r²SCAN predicts that intermetallic Sc₅Ir₄Au in P4/mmm (remark: metallic, and in good metals electrons carry most of the heat) has a bulk/shear modulus ratio of 2.21, a longitudinal sound velocity of 4.73 km s⁻¹, a transverse acoustic velocity of 2.51 km s⁻¹, an average sound velocity of 2.81 km s⁻¹, a TD of 324 K and a κ_min of 0.82 W/(m·K).
r2SCAN+rVV10 with HSE06 band edges predicts that Se on S's site in AsS in Pbcn (site 8d at 0.12 0.07 0.67, in the growth that favours it most) has an E_f(q = 0, EF = E_VBM) of -0.01 eV and an E_f(q = -2, EF = E_VBM) of 2.85 eV.
r²SCAN predicts that Li2ZrTeO6 in R3 (remark: signs depend on the cell's orientation) has a piezoelectric charge constant (d11) of 0.6 pC/N, a piezoelectric charge constant (d14) of -0.4 pC/N, a piezoelectric charge constant (d15) of 0.5 pC/N, a piezoelectric charge constant (d22) of 1.4 pC/N, a piezoelectric charge constant (d31) of -3.1 pC/N and a piezoelectric charge constant (d33) of 0.8 pC/N.
r²SCAN predicts that CaFe₂Ti₂(PO₄)₆ in R3 has a cell volume per atom of 12.3 A^3/atom.